Computed values

r²SCAN run on magnesium zinc oxide MgZn2O3 (#164) finished: DOS effective mass md* of the conduction band = 0.27 m0, conduction band effective density of states Nc at 300 K = 3.6e+18 per cm³, energy difference between the first and second conduction bands = 3.48 eV, effective mass of a hole (m*h) = 2.0 m0, valence-band density-of-states effective mass = 4.5 m0, valence band effective density of states Nv at 300 K = 2.4e+20 per cm³
r²SCAN+rVV10 run on lanthanum silver antimonide LaAg2Sb2 (#129), (101) surface finished: WF = 3.63 eV
r²SCAN run on TiPdZn (I4mm) (remark: metallic, and in good metals electrons carry most of the heat) finished: bulk/shear modulus ratio = 3.72, vl = 4.97 km/s, transverse elastic wave velocity vt = 2.21 km/s, average elastic wave velocity vm = 2.50 km/s, Debye temperature θD = 302 K, minimum lattice contribution to the thermal conductivity = 0.86 W/m-K
r²SCAN+rVV10 run on amorphous Hf44Al29Si17Zr10 oxynitride with 19% N (remark: a learned potential made the glass; this method failed its lab check; its conductivities tend to be low) finished: κ at 300 K in the Allen-Feldman model = 0.770 W/m-K, thermal diffusivity (300 K) = 0.333 mm²/s
r²SCAN+D4 run on C20H16Br4InS8Se8 (#2), at 2 GPa finished: cell volume per atom = 14.4 Å³ per atom
r²SCAN+rVV10 with HSE06 band edges run on P212121 Ag2SiO3(010) on Pnma Ca2Si(100) finished: VBM of Ag2SiO3 relative to Ca2Si = -1.50 eV, CBM of Ag2SiO3 relative to Ca2Si = -0.158 eV
GGA-PBEsol run on niobium silver silicide NbAgSi2 (#129) finished: formation energy = -0.32 eV/atom
HSE run on chromium titanium selenide Cr2TiSe4 (#8) finished: theoretical single-spin-channel band gap = 1.96 eV